Computed values

[r2SCAN+rVV10] monoclinic Cu3PdBr8 in C2/m, monoclinic: calculated minimum direct band gap = 0.50 eV
[r²SCAN] orthorhombic Fe2CoAl in Immm, orthorhombic: iron electric field gradient (V_zz) = 3.76 ×10²¹ V/m², η_Q(Fe) = 0.26, cobalt electric field gradient (V_zz) = 1.53 ×10²¹ V/m², η_Q(Co) = 0.05, Co NQCC (absolute value) = 15.5 MHz, Co NQR frequency ν_NQR (highest line) = 3.32 MHz